Within r²SCAN+rVV10, CsSc2NbS4 (P2/c) is found to have a volume of the unit cell (Z = 2) of 339.5 Å³ and a volume per atom of 21.22 Å³.
Within PBEsol, Au3TaS3Te (R3m) is found to have a unit cell volume (hexagonal axes) of 624.6 Å³ and a number of atoms in the cell of 24.
Li2Mg3Hg3SiS9 (Cm) was studied in r²SCAN+rVV10, where its volume of the unit cell equals 803.9 Å³, its number of atoms in the cell equals 36 and its volume per atom equals 22.33 Å³.
Ag4W9S18I4 (C2) was studied in r²SCAN+rVV10, where its cell volume V (Z = 2) equals 1592 Å³.
Within PBEsol, gamma′-Ni3Al is found to have a unit-cell volume of 43.60 Å³ and a number of atoms in the cell of 4.
Zr3Ti2Si3 (P63/mcm) was studied in r²SCAN, where its volume of the conventional unit cell (Z = 2) equals 280.3 Å³.
NbSe2IBr (P-1) was studied in rVV10, where its volume of the conventional unit cell equals 285.6 Å³, its number of atoms in the cell equals 10 and its volume per atom equals 28.56 Å³.
PtPdCo4 (F-43m) was studied in r²SCAN+rVV10, where its cell volume V equals 294.7 Å³ and its number of formula units Z equals 4.
Within PBE+U, NaFeAlF6 (Imma) is found to have a unit cell volume (Z = 4) of 508.7 Å³ and a volume per atom of 14.13 Å³.
Within r²SCAN, hcp Cd (P63/mmc) is found to have a unit-cell volume (2 atoms) of 43.52 Å³.
Within PBEsol, La4Co2Zn2Cd (P2/m) is found to have a unit cell volume (Z = 1) of 206.2 Å³.
Within PBEsol, IrNiCu (P3m1) is found to have a cell volume of 36.65 Å³ and a number of atoms in the cell of 3.
Within r²SCAN, ThPdSn (Pnma) is found to have a unit-cell volume of 284.8 Å³ and a number of atoms in the cell of 12.
GeIrF6 (P-3) was studied in SevenNet-0 (machine-learned potential), where its unit-cell volume (24 atoms) equals 335.3 Å³.
A15 Cr3Ge was studied in r²SCAN, where its unit cell volume (8 atoms) equals 93.52 Å³.
ScY2AlGaN5 (Cm) was studied in PET-OMat-S (machine-learned potential), where its cell volume equals 284.9 Å³ and its number of formula units Z equals 2.
Within PBEsol, AgCu2Al (P-6m2) is found to have a conventional cell volume of 62.97 Å³, a number of atoms in the cell of 4 and a volume per atom of 15.74 Å³.
V7Ag (I4/mmm) was studied in MACE-MPA-0 (machine-learned potential), where its cell volume V (Z = 2) equals 222.9 Å³.
InGa2P3 (Cmc2_1) was studied in GFN1-xTB (tight binding), where its unit cell volume equals 561.7 Å³ and its number of atoms in the cell equals 24.
LaIrO3 (Pnma) was studied in HSE06, where its cell volume (Z = 4) equals 251.4 Å³ and its volume per atom equals 12.57 Å³.
Within r²SCAN, Sc2NiCu3 (R-3m) is found to have a cell volume V (hexagonal axes) of 259.0 Å³ and a number of formula units Z of 3.
ScZrIn (I4mm) was studied in PBEsol, where its cell volume V equals 132.8 Å³ and its number of formula units Z equals 2.
Within PET-OMat-S (machine-learned potential), Zr2Ir3Cd2 (R-3m) is found to have a cell volume V (hexagonal axes) of 405.6 Å³ and a number of formula units Z of 3.
Within r²SCAN, Zn2SiO4 (R-3) is found to have a unit cell volume (hexagonal axes) of 1564 Å³ and a number of atoms in the cell of 126.
InGaPSb (P-4m2) was studied in PBE0, where its unit-cell volume equals 216.2 Å³, its number of atoms in the cell equals 8 and its volume per atom equals 27.03 Å³.
Within PET-MAD-S 1.6 (machine-learned potential), Co2PdNiGe4 (Pm) is found to have a unit cell volume of 110.3 Å³ and a number of atoms in the cell of 8.
Within r²SCAN, V3Mn4Ga (Im-3m) is found to have a cell volume V of 215.7 Å³, a number of atoms in the cell of 16 and a volume per atom of 13.48 Å³.
Within PBEsol, Cd3HgSe4 (Pm-3m) is found to have a cell volume of 179.4 Å³ and a number of atoms in the cell of 8.
Within r²SCAN+D3(BJ), K2CuIrH6 (P-3m1) is found to have a volume of the unit cell (Z = 1) of 133.4 Å³.
KBrF2 (P6_3/mmc) was studied in PBEsol, where its volume of the unit cell equals 191.2 Å³ and its number of formula units Z equals 2.
Within MACE-MPA-0 (machine-learned potential), Ca2LaYGa4Si4 (C2/m) is found to have a cell volume V of 518.3 Å³, a number of formula units Z of 2 and a volume per atom of 21.60 Å³.
ZrSnSe4 (P-1) was studied in r²SCAN+D3(BJ), where its cell volume (6 atoms) equals 156.9 Å³.